| crystal | symmetry | case | functional | remark | result |
|---|---|---|---|---|---|
| Ni9Cr2Ge | P4/mmm, tetragonal | - | r²SCAN | - | net moment 0.45 μB/atom |
| CaIr4B4 | P42/nmc | - | r²SCAN | - | mean Bader charge (Ca) 1.42 e; mean Bader charge (Ir) -0.45 e; mean Bader charge (B) 0.09 e |
| ScNiSr2PO3 | P4/nmm, tetragonal | - | r²SCAN | - | interband ε2 (0.5 eV) 0.14; interband ε2 (0.75 eV) 0.14; interband ε2 (1 eV) 0.20; interband ε2 (1.25 eV) 0.20; interband ε2 (1.5 eV) 1.6; interband ε2 (2 eV) 2.4 |
| Pm-3m VRh3(100) on F-43m InP(100) | - | - | r2SCAN+rVV10 with HSE06 band edges | this method failed a lab check: a barrier's change between two metals on one substrate | electron barrier 0.87 eV; hole barrier 0.51 eV |
| Ca4Ba3 | I4/mmm, tetragonal | - | r²SCAN | - | density 2.56 g/cm³ |
| MnMgO2 | Fd-3m, cubic | - | r2SCAN+U | - | net moment 0.00 μB/atom |
| LiB13C2 | Imma | C vacancy, in the growth that favours it most | r2SCAN with HSE06 band edges | - | formation energy with Fermi level at valence band top (charge -1) 3.33 eV; formation energy with Fermi level at valence band top (charge -2) 5.31 eV |
| Ho2DyLi3Te6 | C2/m, monoclinic | - | HSE | 4f levels left out | computed band gap 1.55 eV |